Calculated properties

crystal	space group	system	theory	remark	computed VBM–CBM gap [eV]
ScAu5	P-62m	(10-10) surface, 4.3 Å film	PBEsol	-	0.0
Sr2Cu3O4I2	I4/mmm	-	HSE06	-	2.3
Cu4Nb2Ti3	P-3m1	-	vdW-DF-cx	-	0.0
LaRbSe2	R-3m	(11-20) surface, 4.4 Å film	HSEsol	-	3.5
ZrS2Cl2	C2/m	-	HSE06	-	2.3
HoO8RbS2	P-3	-	HSE06	4f levels left out	7.6
C8H20N10Ni	P21/c	-	HSE06	-	4.6
As2Fe2SeTe	P-1	-	HSE06	-	1.5
GdSI	Pmmn	sheet, 1 layer	HSEsol	-	3.4
As3BaW	C2/m	-	LDA	-	0.0
Ga2InSeTe2	Cm	+1.5% biaxial strain in the (001) plane	r²SCAN+rVV10	-	1.2
Fe5O8Zn	I-4m2	-	HSE06	-	0.6
B3GaSb4	P3m1	-	MGGAC	-	0.0
Al2Cu5Zn	I4/mmm	-	r2SCAN	-	0.0
LiMgBr3	C2/m	-	r²SCAN+rVV10	-	5.1
Bi2Ge4Se7	Cm	-	r²SCAN+D4	-	0.4
ZrTaSe2Te2	P3m1	on the lattice of ZrPtSe2Te2	LDA	-	0.0
CoGe2O6Zn	P21/c	-	HSE06	-	3.1
Ir2W3Zr3	Pmm2	on the lattice of Zr3Nb3Ir2	MS-PBEl	-	0.0
FeSbTe	Pmn21	-	HSE06	-	0.0
CuF9Ni2Rb3	C2/m	-	HSE06	-	4.3
ordered CdBr1.5Cl1.5	C2	at 1 GPa	TASK	-	3.2
Bi5CuS8	F-43m	-	HSE06	-	1.8
LiS4SnU	Imma	-	HSE06	-	0.0
Mn2O4Sr2Te	Pnma	-	HSE06	-	2.5
I4O3Y4	Pmm2	-	rev-vdW-DF2	-	0.9
Pt3W	Pm-3n	-	r2SCAN	-	0.0
AsCuIn2Se2	I-4m2	-	PBEsol0	-	1.1
Mn7O48P12V	P1	-	r²SCAN+U	-	0.0
Ge2S3H2	R-3	at 6 GPa	RS-DDH	-	3.0
GaSeTe	P1	-	HISS	-	1.8
Au3Fe3Mn2Pt4	P2/m	on the lattice of Fe3Mn2Pt4Ni3	r2SCAN	-	0.0